| crystal | symmetry | system | method | remark | result | expt. |
|---|---|---|---|---|---|---|
| TaNb$_6$V | Cmmm | - | r2SCAN | - | Ta 5d PDOS per atom integrated over occupied states 4.0; mean energy of the filled tantalum 5d states measured from the Fermi level -1.67 eV; Nb 4d PDOS per atom integrated over occupied states 4.3; mean energy of the filled niobium 4d states measured from the Fermi level -1.71 eV; V 3d PDOS per atom integrated over occupied states 3.7; mean energy of the filled vanadium 3d states measured from the Fermi level -1.43 eV | - |
| amorphous Si-Y-O-N (cation ratio Si:Y = 73:27, N/(N+O) = 0.48) | - | - | r2SCAN+rVV10 | a learned potential made the glass | 300 K min. thermal conductivity (Cahill-Pohl) 1.3 W m-1 K-1; high-temperature minimum thermal conductivity (Cahill model) 1.6 W m-1 K-1; longitudinal elastic wave speed 7.15 km s⁻¹; shear sound velocity 4.01 km s⁻¹ | - |
| RbAu$_5$ | P6/mmm | - | r2SCAN | - | rigidity modulus 27.3 GPa; Young's modulus 74.1 GPa; Poisson's ratio 0.36; mass density 13.5 g/cm3; modulus of hydrostatic compression 79.2 GPa; A$_U$ 0.57 | - |
| Nb$_3$MoRu$_2$ | Cmmm | under biaxial strain of -1.5% in the (001) plane | r2SCAN | - | calculated bandgap energy 0.00 eV | - |
| AgHg2GaS4 | I-42m | at 300 K | r2SCAN | - | lattice thermal conductivity κ$_L$ 0.38 W m-1 K-1; κ$_L$ (isotopically pure) 0.39 W m-1 K-1; κ$_{ph}$ with boundary scattering for 100 nm grains 0.36 W m-1 K-1; lattice heat diffusivity 0.24 mm²/s; constant-volume heat capacity 1.62 MJ/(m³ K); anharmonic linewidth/frequency (heat-capacity-weighted, %) 8.0 | - |
| PrRu4Sb12 | Im-3 | (100) surface, ending in PrSb4 over 4 Sb | r2SCAN | - | workfunction 4.43 eV | - |
| CaMn2O4 | P-1 | - | r2SCAN+U shifted to the HSE06 gap | - | static refractive index n(0) 1.99; electronic part of the relative permittivity (ε$_{el}$) 3.97; refractive index at a wavelength of 589 nm 2.05; long-wavelength birefringence 0.331; birefringence (λ = 589 nm) 0.378; Abbe number V$_d$ 23 | CaMn2O4 (marokite, Pbcm): refractive index 2.42 (at 589 nm, greatest principal value, approximate) |
| 4H-silicon carbide | - | K substitutional on C, 2b site at fractional coordinates 1/3, 2/3, 0.44, optimal growth conditions for forming this defect | r2SCAN with HSE06 band edges | further charges may be stable | formation energy at the VBM for charge state -3 21.46 eV | - |